{"formula": "La₂Y₂PSbBi₂", "sg": "P2/m, #10", "xc": "r2SCAN+SOC", "formation energy per atom [eV/atom]": -1.38}
{"formula": "OsSbSe", "sg": "P21/c", "case": "holes", "xc": "HSE06 + SOC", "thermopower S with 1e+18 carriers/cm³ at 600 K [uV/K]": 730, "thermopower S with 1e+19 carriers/cm³ at 600 K [uV/K]": 531, "thermopower S with 1e+20 carriers/cm³ at 600 K [uV/K]": 336, "thermopower S with 1e+21 carriers/cm³ at 600 K [uV/K]": 152}